Simulation summary

formula	symmetry	case	functional	remark	result
GaPd7	Fm-3m, cubic	-	r²SCAN	-	absorption of a small sphere in water (400 to 700 nm) 18 μm²/μm³; absorption of a small sphere in water (700 to 1350 nm) 3.1 μm²/μm³
PuAgRbCl6	P-31c, trigonal	-	r2SCAN+U	-	nearest neighbours (Pu–Cl) 2.62 Å; nearest neighbours (Ag–Cl) 2.75 Å; nearest neighbours (Rb–Cl) 3.30 Å
Ga2Y4Te	I-42d, tetragonal	-	r²SCAN	-	resistivity times mean free path along worst axis 205 ×10⁻¹⁶ Ω m²
Zn2AgBO4	I-42m, tetragonal	positive charge carriers (holes)	HSE06 + SOC	-	highest power factor over relaxation time (300 K) 27 ×10¹⁰ W/(m K² s); highest power factor over relaxation time (600 K) 57 ×10¹⁰ W/(m K² s); highest power factor over relaxation time (900 K) 76 ×10¹⁰ W/(m K² s)
SnIn5La6	Immm, orthorhombic	-	r²SCAN	-	resistivity times mean free path along worst axis 42.2 ×10⁻¹⁶ Ω m²
CrAlLi2O4	P2/m, monoclinic	-	r2SCAN+U	-	elastic constant (C46) -18.9 GPa
Ga2SrGe2O8	P21/c, monoclinic	small hole polaron	r²SCAN	-	trapping energy 0.90 eV; level above valence band 2.20 eV; distortion energy 1.30 eV
AuNi2Zr	I-4m2, tetragonal	-	r²SCAN	-	reflectance (450 nm) 56 %; reflectance (550 nm) 56 %; reflectance (633 nm) 54 %; reflectance (650 nm) 54 %
AlGaSe3	Cmc21, orthorhombic	two-dimensional (2D) nanosheet, layer count 3	HSE06+D3	-	mean distance to the nearest neighbour 2.410 Å; height between the outermost atoms 26.73 Å; mean spacing of the layers 9.794 Å
Ca2ScVO6	P21/c	-	r²SCAN	-	mean Bader charge (Ca) 1.60 e; mean Bader charge (Sc) 2.07 e; mean Bader charge (V) 2.40 e; mean Bader charge (O) -1.28 e
IrRh2K3Se6	C2/m, monoclinic	-	r²SCAN	-	distance to the next valence band 0.15 eV
HfGaAuO3	P21/c, monoclinic	-	r²SCAN	-	density 10.78 g/cm³; energy above competing phases 80 meV/atom; cohesive energy 5.95 eV/atom; states at Fermi level 0.04 per eV per atom
Sn3Pd2NiLa3	P-62m, hexagonal	-	r²SCAN	-	shear modulus 42.3 GPa; Young's modulus 109 GPa; Poisson ratio 0.29; density 8.23 g/cm³; hydrostatic bulk modulus 86.9 GPa; universal anisotropy index 0.10
BeHgS2	Pmc21	-	HSE	-	calculated band gap 2.16 eV
GaZn2AgSe4	I-42m, tetragonal	Zn-on-Ga antisite	HSE	further charges may be stable	transition level below conduction band (+1/0) 1.77 eV; transition level below conduction band (0/-1) 1.75 eV
Ba2AgGa	R3m	-	HSE	-	lowest optical phonon at the zone centre (negative if imaginary) 54.58 cm⁻¹